Calculated properties

According to DFT-r2SCAN, tetragonal HgMg2S4Zn (I-42m, tetragonal) has a mean atomic volume of 22.5 Å³/atom. At the N12 level, Ba2IrZnN (P4/mmm) (+2% uniaxial strain along [110]) shows a mean atomic volume of 24.9 Å³/atom. At the DFT-r2SCAN level, orthorhombic FeGe2Mn3 (Amm2, orthorhombic) shows a mean atomic volume of 13.9 Å³/atom. According to DFT-r2SCAN, triclinic AuB7Ga24N32 (P1, triclinic) has a mean atomic volume of 10.5 Å³/atom.